crystal; theory; remark; vibrational entropy at 300 K [k_B per atom]; zero-point energy (ZPE) [meV atom⁻¹]
a-TaNbZrHfOx (Ta:Nb:Zr:Hf = 54:21:15:10); r2SCAN+rVV10; a learned potential made the glass; 2.38; 71.2
a-SiPMgKOx (Si:P:Mg:K = 75:11:8:6); r2SCAN+rVV10; a learned potential made the glass; 1.82; 101
amorphous Si61Y39 oxynitride with 31% N; r2SCAN+rVV10; a learned potential made the glass; 1.90; 90.0
Mg–Cu–Au metallic glass (70 at.% Mg, 28.5 at.% Cu and 1.5 at.% Au); r2SCAN; a learned potential made the glass; 3.93; 33.4
a-C:H (39 at.% H, mass density 1.654 g cm⁻³); r2SCAN+rVV10; a learned potential made the glass; 0.726; 220
amorphous Ge13Se51Te36; r2SCAN+rVV10; a learned potential made the glass; 5.48; 22.9
a-SiGeAlOx (Si:Ge:Al = 52:34:14); r2SCAN+rVV10; a learned potential made the glass; 1.91; 94.1
a-Ge–Se–S (25 at.% Ge, 70 at.% Se and 5 at.% S); r2SCAN+rVV10; a learned potential made the glass; 4.81; 29.2
amorphous indium gallium aluminum oxide (Ga/(In+Ga+Al) = 0.22, Al/(In+Ga+Al) = 0.19); r2SCAN+rVV10; a learned potential made the glass; 2.44; 68.1
a-TaAlBaOx (Ta:Al:Ba = 71:18:11); r2SCAN+rVV10; a learned potential made the glass; 2.43; 72.9
a-In–Ge–As–S (6 at.% In, 23 at.% Ge, 20 at.% As and 51 at.% S); r2SCAN+rVV10; a learned potential made the glass; 4.01; 37.2
a-ZnSiWOx (Zn:Si:W = 60:20:20); r2SCAN+rVV10; a learned potential made the glass; 2.54; 73.8
amorphous Co62P24Y8Si6; r2SCAN; a learned potential made the glass; 3.18; 44.0
amorphous As44Sb17Si9Se30; r2SCAN+rVV10; a learned potential made the glass; 4.73; 29.0
a-SiN (atomic ratio Si:N = 63:37, mass density 2.482 g cm⁻³); r2SCAN+rVV10; a learned potential made the glass; 1.68; 88.9
a-Ge–Sb–S (22 at.% Ge, 36 at.% Sb and 42 at.% S); r2SCAN+rVV10; a learned potential made the glass; 4.50; 31.4